Calculated properties

CsKSe (F-43m) was studied in GGA-PBEsol, where its lowest optical-branch frequency at the BZ center (negative for an imaginary mode) equals 85.14 1/cm, its κ_l,avg (300 K) equals 0.728 W/m-K, its lattice thermal conductivity (κ_xx + κ_yy + κ_zz)/3 at 300 K with one isotope per element equals 0.728 W/m-K, its direction-averaged optical dielectric constant equals 3.530, its directionally averaged long-wavelength refractive index equals 1.879 and its birefringence n_∥ − n_⊥ relative to the optic axis equals 0.000.